{"formula": "AlGa4NP4", "sg": "P1", "xc": "r2SCAN+D4", "remark": "doubtful: it includes the strain energy of another functional's geometry", "ΔH_mix relative to Al5NP4 (I-4) and Ga5NP4 (I-4) [meV per atom]": -7.630}